Calculated properties

Compound & Space group & Functional & Result \\
\hline
Al2SiO4F2 & Pnma & r²SCAN & elastic constant (C11) 346 GPa; elastic constant (C12) 81.2 GPa; elastic constant (C13) 122 GPa; elastic constant (C22) 298 GPa; elastic constant (C23) 80.7 GPa; elastic constant (C33) 280 GPa \\
AcAgO2 & P63/mmc & r²SCAN & elastic constant (C11) 138 GPa; elastic constant (C12) 60.0 GPa; elastic constant (C13) 63.7 GPa; elastic constant (C33) 166 GPa; elastic constant (C44) 6.7 GPa \\